First-principles data

1. NaNbO3 in Pm-3m, at 2 GPa: GGA-PBEsol (remark: doubtful) electron effective mass 0.38 electron masses